DFT results

- LaMnAsO6 (space group P312): r²SCAN formation energy -2.4 eV per atom
- Sc2ZrNi9 (space group No. 194): r²SCAN formation energy -0.4 eV per atom
- GdSi (space group Pnma): PBE0 formation energy -0.8 eV per atom
- Na3Co4As4 (space group No. 217): r²SCAN formation energy -0.3 eV per atom
- Rh3P2 (space group No. 115): r²SCAN formation energy -0.8 eV per atom
- ordered Hf0.5Ti2.5In (space group No. 65): GGA-PBEsol formation energy -0.1 eV per atom
- ScCuIn (space group F-43m): GGA-PBEsol formation energy -0.3 eV per atom
- CoAgSnGe2 (space group P3121): r²SCAN formation energy 0.2 eV per atom
- Cd3Pt4Cu (space group No. 139): HSE formation energy -0.4 eV per atom
- AgHgAlTe3 (space group No. 8): TM (remark: doubtful: it includes the strain energy of another functional's geometry) formation energy -0.2 eV per atom
- InNbO4 (space group No. 13): r²SCAN formation energy -2.5 eV per atom
- La2Mg4CuAu (space group No. 38): r²SCAN formation energy -0.4 eV per atom
- Sr2TeCl2 (space group No. 164): r²SCAN formation energy -2.5 eV per atom
- Sr6Pb2SO (space group No. 225): MACE-MPA-0+D3(BJ) (machine-learned potential) formation energy -1.3 eV per atom
- Zr4MoN5 (space group No. 166): WC (remark: doubtful: it includes the strain energy of another functional's geometry) formation energy -1.8 eV per atom
- Sr2GeO2S2 (space group No. 12): MACE-MPA-0 (machine-learned potential) formation energy -1.9 eV per atom